Simulation summary

formula; symmetry; theory; result
LaHg2Bi; P4/mmm; DFT (PBEsol); "conventional cell volume 107.0 Å³; number of atoms in the cell 4"
Sn2C3Si3; P3m1; DFT (PBE); "conventional cell volume (Z = 1) 128.6 Å³; volume per atom 16.07 Å³"
Ag8SnAs7Se16; P-1; r2SCANh; "conventional cell volume (Z = 1) 726.1 Å³; volume per atom 22.69 Å³"
LiMg2Tl; Fm-3m; r2SCAN meta-GGA; conventional cell volume (Z = 4) 329.8 Å³
SrCuSn2Si; I4mm; PET-OMat-S (machine-learned potential); conventional cell volume (Z = 2) 236.1 Å³
MgZrRhIn; F-43m; r2SCAN meta-GGA; "conventional cell volume 287.4 Å³; number of atoms in the cell 16"
PbGeCl4; R-3m; DFT (PBE); "conventional cell volume (hexagonal axes) 481.0 Å³; number of atoms in the cell 18; volume per atom 26.72 Å³"
CuV2O6; P-1; r2SCAN meta-GGA; "conventional cell volume 110.6 Å³; number of formula units Z 1"
GaAlS2; Pnma; PET-OMat-S (machine-learned potential); conventional cell volume (16 atoms) 357.0 Å³
rock-salt NbN; -; DFT (PBEsol); conventional cell volume (Z = 4) 83.88 Å³
Al2SbSe4; P4/nnc; r2SCAN+rVV10; "conventional cell volume (28 atoms) 738.4 Å³; volume per atom 26.37 Å³"
Zr4P3O; Cmmm; SevenNet-l3i5 (machine-learned potential); conventional cell volume (16 atoms) 277.8 Å³